First-principles data

Task: estimate the WC result for V2ZnPd5 in I4/mmm.
Answer: density of states within about 0.2 eV of the Fermi level 1.090 states/eV per atom, spin polarisation near the Fermi level 92.09 % and largest spin moment on one atom 1.878 μB

Task: estimate the r2SCAN+rVV10 result for Hf2IrCo3 in R-3m.
Answer: density of states within about 0.2 eV of the Fermi level 0.681 states/eV per atom, spin polarisation near the Fermi level -40.49 % and largest spin moment on one atom 1.615 μB

Q: What does GGA-PBEsol give for La3Pd2Ge4 in C2/m (+1% uniaxial strain along [010], other dimensions held)?
A: The density of states within about 0.2 eV of the Fermi level is 0.548 states/eV per atom, the energy relative to the unstrained cell is 0.976 meV/atom and the uniaxial stress, positive in tension is 1.536 GPa.

Task: estimate the LDA result for MnPtNi2 in P4/mmm.
Answer: density of states within about 0.2 eV of the Fermi level 1.260 states/eV per atom, spin polarisation near the Fermi level 27.16 %, shear modulus (Hill average) 112.2 GPa, Young's modulus (Hill average) 291.8 GPa, elastic constant C11 346.0 GPa and elastic constant C12 203.5 GPa